First-principles data

Formula; Symmetry; Functional; Calculated Eg [eV]
IrV₂O₅; Cc; r2SCAN+U; 0.2